| Compound | Space group | Functional | Result |
|---|---|---|---|
| monoclinic CsAuI2Cl2 | #14 | r²SCAN+rVV10 | conventional cell volume 487.9 Å³; number of atoms in the cell 12 |
| monoclinic Mg2La2Ag3AuIn2 | #5 | SevenNet-0 (machine-learned potential) | conventional cell volume (20 atoms) 483.9 Å³ |